DFT results

In4Ga5Bi (Pmmn) by r2SCAN meta-GGA => DOS at EF 0.36 per eV per atom
Fe2TaZn (No. 225) by r2SCAN meta-GGA => DOS at EF 1.15 per eV per atom
Rh6Sc5Zn (No. 71) by r2SCAN meta-GGA => DOS at EF 0.27 per eV per atom
LaMg4Y (No. 216) by r2SCAN meta-GGA => DOS at EF 0.99 per eV per atom
CoCuMnTe3 (No. 11) by r2SCAN+rVV10 => DOS at EF 0.30 per eV per atom
TiTaTe4 (P2/m) by r2SCAN+rVV10 => DOS at EF 0.53 per eV per atom
D019 Co3Mo (No. 194) by r2SCAN meta-GGA => DOS at EF 0.69 per eV per atom
Ag8Al2Ga (No. 12) by r2SCAN meta-GGA => DOS at EF 0.27 per eV per atom